Computed values

Formula & Space group & System & Method & Remark & Highest Γ-point phonon frequency [cm⁻¹] \\
\hline
Ba$_3$CaRhO$_6$ & R$\bar{3}$c & - & DFT (r2SCAN) & without LO-TO splitting & 558 \\
C$_8$H$_{12}$N$_4$ & P$\bar{1}$ & under 1 GPa & rVV10 & without LO-TO splitting & 3086 \\
BiSb$_3$S$_6$ & Cm & under 1 GPa & rVV10 & without LO-TO splitting & 277 \\
CaLaNiCu & Amm2 & under uniaxial strain of -3% in the [001] direction & DFT-PBEsol & without LO-TO splitting & 186 \\